DFT results

When Ti2CoAl3 (space group P63/mmc, hexagonal) is calculated with GAM, the average volume per atom is 15 Å³ per atom.
When MgInAlTe4 (space group I-4, tetragonal) is calculated with r2SCAN+rVV10, the average volume per atom is 34 Å³ per atom.
When RbGaHf2O6 (space group P4/mmm) is calculated with GGA-PBEsol, the average volume per atom is 14 Å³ per atom.
When Er2Fe3Si5 (space group P4/mnc, tetragonal) is calculated with r²SCAN, the average volume per atom is 14 Å³ per atom.